First-principles data

Crystal, Symmetry, Functional, Reflectance (450 nm) [%], Reflectance (550 nm) [%], Reflectance (633 nm) [%], Reflectance (650 nm) [%]
cubic InNiZnZr, "F-43m, no. 216", r²SCAN, 48, 44, 43, 45
orthorhombic HfNi5P2, "Immm, no. 71", r²SCAN, 39, 50, 54, 55
tetragonal As3CuLa2Ni4, "P-4m2, no. 115", r²SCAN, 44, 43, 47, 48
MoPtSi, Pnma, r²SCAN, 49, 55, 55, 55
hexagonal BaF9Zn3, "P6/mmm, no. 191", r²SCAN, 2, 2, 2, 4
tetragonal CaGa6Rh, "P4/mmm, no. 123", r²SCAN, 57, 57, 58, 57
rhombohedral Au2GaGe, "R3m, no. 160", r²SCAN, 76, 81, 83, 83
orthorhombic Ge4Ni4Y3, "Immm, no. 71", r²SCAN, 47, 43, 48, 49
monoclinic Cu3P2Y, "C2/m, no. 12", r²SCAN, 43, 45, 48, 48
tetragonal AlInSc6, "P4/mmm, no. 123", r²SCAN, 41, 54, 61, 60
tetragonal Ba2Cr3O8Y, "P4/mmm, no. 123", r²SCAN+U, 18, 19, 16, 16
hexagonal C3GeNb4, "P6_3/mmc, no. 194", r²SCAN, 54, 58, 60, 60
NaZn13-type BaCu13, -, r²SCAN, 55, 62, 65, 65
tetragonal Ag3Bi8Sr4, "P-4m2, no. 115", r²SCAN+rVV10, 22, 51, 70, 71
monoclinic AlPd8Pt2, "C2/m, no. 12", r²SCAN, 64, 69, 72, 73
monoclinic SbSc6Se3Si2, "C2/m, no. 12", r²SCAN, 38, 38, 44, 44
Ti2CrNiIr2Al2, P-4m2, r²SCAN, 46, 50, 51, 50
tetragonal CuGe3Pd4Sr2, "P-4m2, no. 115", r²SCAN, 46, 54, 63, 64
rhombohedral InSc4Zn3, "R-3m, no. 166", r²SCAN, 47, 50, 54, 54
orthorhombic GePtY, "Pnma, no. 62", r²SCAN, 38, 43, 43, 43
tetragonal Ga4InIrLa, "P4/mmm, no. 123", r²SCAN, 51, 48, 58, 59
orthorhombic Ag6Au5Ga, "Immm, no. 71", r²SCAN, 65, 81, 85, 86
cubic MgNiPdSn, "F-43m, no. 216", r²SCAN, 52, 37, 33, 35
tetragonal RuV2W, "P4/mmm, no. 123", r²SCAN, 61, 60, 60, 60
monoclinic Mg2Pd8Ti, "C2/m, no. 12", r²SCAN, 64, 66, 66, 66
HfNiRhZn, I-4m2, r²SCAN, 45, 48, 53, 55
orthorhombic BTaTi, "Cmcm, no. 63", r²SCAN, 47, 44, 46, 48
orthorhombic B3HfTi, "Cmcm, no. 63", r²SCAN, 49, 47, 47, 47
In5GaBi, P4/mmm, r²SCAN, 81, 82, 84, 84
tetragonal CrHf2Pd, "P4/mmm, no. 123", r²SCAN, 48, 52, 55, 55
orthorhombic Ag3Mg2Zn, "Cmmm, no. 65", r²SCAN, 75, 62, 66, 69
orthorhombic AlBaNi2, "Pmmn, no. 59", r²SCAN, 52, 54, 52, 53